Computed values

Task: estimate the DFT-r2SCAN result for the (100) surface plane of monoclinic VLaOSe2 (No. 12) (outermost layer O, subsurface La).
Answer: work function 2.37 eV

Task: estimate the DFT-r2SCAN result for Ba2MgIn3 (Fmmm).
Answer: nearest neighbours (In–In) 2.96 Å, nearest neighbours (Mg–In) 2.98 Å and nearest neighbours (Ba–Mg) 3.71 Å

Q: What does DFT-r2SCAN give for Hf3CoNi2 (P4/mmm)?
A: The mean Bader charge (Hf) is 1.38 e, the mean Bader charge (Co) is -1.33 e and the mean Bader charge (Ni) is -1.41 e.

Task: estimate the r2SCAN+rVV10 result for rhombohedral ordered Sn0.25Ge0.75Te (No. 160).
Answer: percent change of axes for 1 percent of volume (a) 0.16 and percent change of axes for 1 percent of volume (c) 0.68

Task: estimate the r2SCAN with HSE06 band edges result for the P vacancy in monoclinic cobalt diphosphide (No. 14) (Wyck. 4e, frac. coords [0.34, 0.63, 0.13]).
Answer: unpaired electrons (charge +1) 0.00 and unpaired electrons (charge 0) 1

Task: estimate the r2SCAN+rVV10 result for tetragonal BaIn2Bi intermetallic (No. 123).
Answer: theoretical band gap 0.00 eV

Q: What does r2SCAN+U give for the (10-12) surface of Fe2BP3O12 (P63/m) (ending in O over half a plane of O, half a plane of O, half a plane of O, P, P, Fe and 2 O)?
A: The filled surface states above valence top is 1.42 eV, the empty surface states below conduction bottom is 0.31 eV and the tensile surface stress averaged over directions is 0.5 N/m.

Q: What does TASK give for Bi2O2Se (I4/mmm) (-1.6% uniaxial strain along [100])?
A: The theoretical smallest direct gap is 2.353 eV.